Calculated properties

TiAlO3 (space group R-3) | GGA-PBEsol (remark: other calculations of this phase find no net moment) | net moment per formula unit: 1.0 μB
Fe4O12SeTe (space group No. 65) | GGA-PBEsol (remark: another spin order may be lower) | total spin moment per formula unit: 5.69 μB
CuK5Sb2 (space group No. 166) | r²SCAN | total magnetic moment: 0.00 μB per formula unit
Br2O2W (space group No. 9) | vdW-DF3-opt2 | magnetic moment: 0.00 μB per formula unit
CdGe3Li6S4Se4Te2 (space group No. 1) | r²SCAN | total magnetic moment: 0.00 μB/formula unit
S2SnTl2 (space group No. 164) | r2SCAN+rVV10 | magnetic moment per formula unit: 0.00 μB
B2Se4Zn (space group No. 7) | r2SCAN+rVV10 | magnetic moment per formula unit: 0.00 μB
F2Ge2MnTe2 (space group No. 115) | r²SCAN | magnetic moment: 0.00 μB per formula unit
F8InMoNa2 (space group No. 65) | r2SCAN+U | net moment per formula unit: 3.0 μB
Fe2BiNbO6 (space group R3) | r2SCAN+rVV10 (remark: another spin order may be lower) | magnetic moment: 8.0 μB per formula unit
AuV7 (space group No. 139) | r²SCAN | total spin moment: 0.00 μB/formula unit
Co3Mn2Zn (space group No. 164) | BEEF-vdW (remark: another spin order may be lower) | total magnetic moment per formula unit: 7.52 μB